When trigonal CsCu3O2 [P-3m1] (temperature: 300, bands: hse06, carriers: holes, doping: 19) is calculated with r2SCAN's bands fitted to HSE06's (with spin-orbit coupling), the band gap of the bands used, in HSE06 with spin-orbit coupling is 2.76 eV.